Simulation summary

Calculations on Al2 Ba1 O7 Sb2 in R32 with derived from diffusion Monte Carlo on cohesion (with LDA's fixed nodes) and from the RPA on formation and cohesion (on r²SCAN's orbitals) yield a RPA underestimate of E$_{coh}$ of 0.25 eV per atom.

With derived from diffusion Monte Carlo on cohesion (with LDA's fixed nodes) and from the RPA on formation and cohesion (on r²SCAN's orbitals), we obtain for Ba3SiO5 in I4/mcm a RPA underestimate of E$_{coh}$ of 0.20 eV per atom.